First-principles data

## Mg2P2Se6 in R-3, no. 148
r²SCAN+rVV10 results
sliding barrier ΔE_slide: 1.37 meV/Å^2
sliding energy barrier (higher value if there are two interlayer gaps): 1.37 meV/Å^2

## MoTeS in R3m, no. 160
r²SCAN+rVV10 results
sliding barrier ΔE_slide: 2.64 meV/Å^2
sliding energy barrier (higher value if there are two interlayer gaps): 2.64 meV/Å^2